DFT results

zircon-type scandium orthoarsenate was studied in hybrid DFT (HSE06), where its calculated VBM–CBM gap equals 6.09 eV.
Cu4SBr2 (P21, #4) was studied in r²SCAN+D4, averaged at 300 K, where its average effective mass of holes equals 2.77 mₑ.
Fe9O10 (P-1, #2) was studied in r²SCAN+U, where its volumetric mass density equals 5.58 g/cm³ and its energy relative to competing phases equals 50 meV per atom.
Within r²SCAN+rVV10, LiTlCl4 (I-4, #82) is found to have a magnetic moment of 0.00 μB per atom.